Computed values

r2SCAN+U run on GeV2MoO10 (#2) finished: unit cell volume = 412.7 Å³, number of atoms in the cell = 28
r2SCAN+rVV10 run on C4H14N2O6P2Zn2 (#14) finished: unit cell volume (Z = 2) = 526.8 Å³, volume per atom = 8.780 Å³